Calculated properties

compound, symmetry, method, result
stannite SnCdAg2Se4, -, DFT-PBEsol, unit cell volume 435.0 Å³; number of atoms in the cell 16
hexagonal AlF3, P6/mmm, r2SCAN+rVV10, unit cell volume (Z = 3) 149.8 Å³
orthorhombic NiSi2, Pnnm, TM, unit cell volume (Z = 2) 78.75 Å³
Mg12Hf11CrB47C, Cm, DFT-r2SCAN, unit cell volume 1397 Å³; number of atoms in the cell 144
tetragonal Ni2BaP4, I4/mmm, DFT-HSE06, unit cell volume (Z = 2) 242.9 Å³
monoclinic Sn2AgCuSc2S6, Cm, DFT-r2SCAN, unit cell volume 519.9 Å³; number of formula units Z 2
GeSi2O6, C222, DFT-PBEsol, unit cell volume 262.9 Å³; number of atoms in the cell 18
monoclinic Ti5HfC4, C2/m, DFT-r2SCAN, unit cell volume 253.8 Å³; number of formula units Z 2
triclinic EuPSO7, P1, DFT-r2SCAN, unit cell volume 149.5 Å³; number of atoms in the cell 10
tetragonal AlFeY2C, P4/mmm, DFT-r2SCAN, unit cell volume (5 atoms) 93.95 Å³; volume per atom 18.79 Å³
orthorhombic ordered Mg0.5Hg0.5Te, Amm2, MS2, unit cell volume 1087 Å³; number of atoms in the cell 32
monoclinic Al7Ag, P2/m, EAM (force field), unit cell volume 133.1 Å³; number of formula units Z 1